Computed values

We ran DFT-r2SCAN on AgC2O2 [C2/m] and found that its volume of the conventional unit cell is 259.8 Å³ and its number of formula units Z is 4.

When CuMn3Br8 [C2/m] is calculated with r²SCAN+rVV10, the volume of the conventional unit cell is 619.0 Å³ and the number of formula units Z is 2.

When Mg6AuZn [I4/mmm] is calculated with mBEEF, the volume of the conventional unit cell (16 atoms) is 317.5 Å³.

We ran DFT-r2SCAN on Ba6CaAu [I4/mmm] and found that its volume of the conventional unit cell (16 atoms) is 832.2 Å³.

We ran DFT-r2SCAN on V5Mo4Rh [P4/mmm] and found that its volume of the conventional unit cell (10 atoms) is 141.8 Å³.

When Au2BrI [P42cm] is calculated with r²SCAN+D3(BJ), the volume of the conventional unit cell is 239.1 Å³ and the number of formula units Z is 2.

When In2ZrF6 [P-3m1] is calculated with DFT-PBE, the volume of the conventional unit cell is 223.5 Å³ and the number of formula units Z is 1.

We ran r²SCAN+rVV10 on Mg2In3 [Cmmm] and found that its volume of the conventional unit cell is 231.4 Å³, its number of atoms in the cell is 10 and its volume per atom is 23.14 Å³.

When Zr6PdIn [Pm-3] is calculated with DFT-HSE06, the volume of the conventional unit cell (Z = 1) is 171.1 Å³.

When PdNi2Al3 [P4/mmm] is calculated with r²SCAN+rVV10, the volume of the conventional unit cell is 74.93 Å³, the number of atoms in the cell is 6 and the volume per atom is 12.49 Å³.

When C8H7BrSe2 [P-1] is calculated with r²SCAN+D3(BJ)-ATM, the volume of the conventional unit cell (Z = 2) is 465.1 Å³ and the volume per atom is 12.92 Å³.

When Sr2Cu2InSi [P4mm] is calculated with optB86b-vdW, the volume of the conventional unit cell (6 atoms) is 142.0 Å³.

When Pd4Au [Immm] is calculated with DFT-PBEsol, the volume of the conventional unit cell is 150.3 Å³, the number of formula units Z is 2 and the volume per atom is 15.03 Å³.

When Na2MnGeO4 [Pc] is calculated with r²SCAN+U, the volume of the conventional unit cell (16 atoms) is 221.8 Å³ and the volume per atom is 13.86 Å³.

We ran DFT-HSE06 on MgCd2Sn [P4/mmm] and found that its volume of the conventional unit cell (4 atoms) is 91.70 Å³.

We ran r²SCAN+rVV10 on CsBeP [C2/m] and found that its volume of the conventional unit cell is 319.8 Å³ and its number of formula units Z is 4.

When NaMn3Ir2As [P4/nmm] is calculated with DFT-r2SCAN, the volume of the conventional unit cell is 224.4 Å³ and the number of atoms in the cell is 14.

When Ba3SrMg4 [Im-3m] is calculated with vdW-DF3-opt2, the volume of the conventional unit cell is 621.4 Å³ and the number of formula units Z is 2.

We ran PET-OMat-S (machine-learned potential) on LiY3Pd2Cd2 [R-3m] and found that its volume of the conventional unit cell (hexagonal axes, 24 atoms) is 579.3 Å³.

We ran SevenNet-l3i5 (machine-learned potential) on Sr3Ca5 [I4/mmm] and found that its volume of the conventional unit cell is 751.1 Å³ and its number of formula units Z is 2.

We ran r²SCAN+U+rVV10 on Mg3VI8 [R-3m] and found that its volume of the conventional unit cell (hexagonal axes, 36 atoms) is 1222 Å³.

We ran vdW-DF on PbCl3 [Fm-3m] and found that its volume of the conventional unit cell is 1397 Å³, its number of atoms in the cell is 32 and its volume per atom is 43.66 Å³.

When MnFeP2 [Pmc21] is calculated with DFT-r2SCAN, the volume of the conventional unit cell is 94.72 Å³ and the number of formula units Z is 2.

When K4MnAsCl3 [P4/nmm] is calculated with DFT-PBE, the volume of the conventional unit cell (Z = 2) is 541.3 Å³.